DFT results

## Y2VRu3 in P63/mmc
r²SCAN results
Y-site Vzz: 8.68 ×10²¹ V/m²
ηQ(Y): 0.00
V-site Vzz: -4.10 ×10²¹ V/m²
ηQ(V): 0.00
magnitude of the V quadrupole coupling constant: 5.15 MHz
V NQR frequency ν_NQR (highest line): 1.10 MHz

## monoclinic lutetium oxyhydroxide (LuO(OH)) in P21/m
r²SCAN results
mean Bader basin volume V_Bader of Lu: 11.8 Å3
mean Bader basin volume V_Bader of O: 13.6 Å3
mean Bader basin volume V_Bader of H: 2.3 Å3

## triclinic SrZr(PO4)2 in P-1
r²SCAN results
phonon free energy at 50 K: 88 meV/atom
phonon free energy at 100 K: 86 meV/atom
phonon free energy at 200 K: 78 meV/atom
phonon free energy at 298 K: 63 meV/atom
phonon free energy at 600 K: -15 meV/atom
phonon free energy at 1000 K: -170 meV/atom

## orthorhombic BiV3O9 (bismuth vanadium oxide) in C2221, n-type carriers
HSE06+SOC results
remark: The electrons are so heavy that they may hop rather than move in bands, which the calculation assumes
maximum PF/τ at 300 K: 4.9 ×10¹⁰ W/(m K² s)
maximum PF/τ at 600 K: 5.5 ×10¹⁰ W/(m K² s)
maximum PF/τ at 900 K: 5.6 ×10¹⁰ W/(m K² s)